{"compound": "BiFeO3 (bismuth iron oxide)", "space_group": "#99", "method": "DFT-r2SCAN", "magnetic moment [μB/formula unit]": 0.00}
{"compound": "MgCd2ZnSe4", "space_group": "I-4", "method": "DFT-r2SCAN", "net magnetic moment [μB per formula unit]": 0.00}
{"compound": "UN", "space_group": "Fm-3m", "method": "rVV10", "net magnetic moment [μB/formula unit]": 1.4}
{"compound": "Ni3Li2O5", "space_group": "#12", "method": "r2SCAN+U", "remark": "the magnetic order is undecided", "total magnetic moment [μB per formula unit]": 4.0}
{"compound": "ZrBr", "space_group": "P3m1", "method": "r2SCAN+rVV10", "magnetic moment [μB per formula unit]": 0.00}
{"compound": "PtFe4", "space_group": "#139", "method": "revPBE", "total spin moment [μB/formula unit]": 11.42}
{"compound": "BiSrI", "space_group": "#139", "method": "r2SCAN+rVV10", "total magnetic moment [μB/formula unit]": 0.00}
{"compound": "GaGeCN", "space_group": "#156", "method": "DFT-r2SCAN", "magnetic moment per formula unit [μB]": 0.00}
{"compound": "Li2MnF4", "space_group": "Pmn21", "method": "DFT-PBE", "net moment per formula unit [μB]": 0.00}
{"compound": "rock-salt caesium chloride", "space_group": "#225", "method": "optB86b-vdW", "net moment [μB/formula unit]": 0.00}
{"compound": "AlNaSi2O6", "space_group": "#96", "method": "DFT-r2SCAN", "total magnetic moment [μB/formula unit]": 0.00}
{"compound": "Ca5As3", "space_group": "#193", "method": "DFT-r2SCAN", "remark": "the magnetic order is undecided", "magnetic moment per formula unit [μB]": 1.0}
{"compound": "TaInF3", "space_group": "#63", "method": "DFT-r2SCAN", "remark": "the magnetic order is undecided", "total magnetic moment [μB per formula unit]": 0.8}
{"compound": "TaFeNi2", "space_group": "Amm2", "method": "BEEF-vdW", "remark": "another spin order may be lower", "magnetic moment per formula unit [μB]": 0.92}
{"compound": "CaFe2O4-type magnesium aluminium oxide", "method": "DFT-r2SCAN", "magnetic moment [μB per formula unit]": 0.00}
{"compound": "Ga3RuN20O56", "space_group": "#5", "method": "r2SCAN+rVV10", "remark": "the magnetic order is undecided", "magnetic moment [μB/formula unit]": 1.00}
{"compound": "CuPdCo4", "space_group": "#174", "method": "DFT-HSE06", "remark": "another spin order may be lower", "magnetic moment [μB per formula unit]": 8.24}
{"compound": "Ni2Zr2Hf", "space_group": "#58", "method": "DFT-r2SCAN", "total magnetic moment [μB per formula unit]": 0.00}
{"compound": "Nb2Ba5O10", "space_group": "#36", "method": "DFT-r2SCAN", "total spin moment per formula unit [μB]": 0.00}
{"compound": "Ta2Zr2C3As", "space_group": "#194", "method": "DFT-PBEsol", "magnetic moment [μB/formula unit]": 0.00}
{"compound": "V2FeNi3", "space_group": "P4/mmm", "method": "LDA+SOC", "remark": "another spin order may be lower", "total magnetic moment [μB/formula unit]": 2.85}
{"compound": "CoPt3Fe2", "space_group": "#123", "method": "DFT-HSE06", "remark": "another spin order may be lower", "net moment [μB/formula unit]": 9.87}
{"compound": "MnMgRbCsF6", "space_group": "#47", "method": "PBEsol+SOC", "remark": "another spin order may be lower", "net moment [μB/formula unit]": 5.00}
{"compound": "Cd3(BO3)2 (cadmium orthoborate)", "space_group": "#58", "method": "DFT-r2SCAN", "total magnetic moment per formula unit [μB]": 0.00}
{"compound": "Pt4CuAu4Hg3", "space_group": "P3m1", "method": "DFT-r2SCAN", "total magnetic moment per formula unit [μB]": 0.00}
{"compound": "RuW5Ta2", "space_group": "#69", "method": "DFT-PBE", "total magnetic moment [μB/formula unit]": 0.00}
{"compound": "Tl2PtBr4", "space_group": "P4/mmm", "method": "rev-vdW-DF2", "net magnetic moment [μB per formula unit]": 0.00}
{"compound": "V2Ti2S5Se3", "space_group": "Pm", "method": "HSE06+D3(BJ)", "remark": "another spin order may be lower", "total spin moment [μB/formula unit]": 2.40}
{"compound": "V12CuAg11F72", "space_group": "#12", "method": "DFT-r2SCAN", "remark": "the magnetic order is undecided", "M_tot per f.u. [Bohr magnetons]": 0.00}
{"compound": "ZnCd2HgSb4", "space_group": "#7", "method": "DFT-r2SCAN", "magnetic moment per formula unit [μB]": 0.00}
{"compound": "LiBePO4 (lithium beryllium phosphate)", "space_group": "#82", "method": "r2SCAN0", "magnetic moment [μB/formula unit]": 0.00}
{"compound": "Ba2IrInO6", "space_group": "C2/m", "method": "DFT-HSE06", "magnetic moment per formula unit [μB]": 2.0}